Computed values

| Crystal | Space group | Theory | Remark | Net moment per formula unit [μB] |
|---|---|---|---|---|
| Mn3CoNi8 | Pmmm | GGA-PBE | another spin order may be lower | 13.86 |